Computed values

| compound | theory | remark | refractive index n at λ = 1550 nm |
|---|---|---|---|
| amorphous P10Te90 | r2SCAN with HSE06's shift | a learned potential made the glass | 5.085 |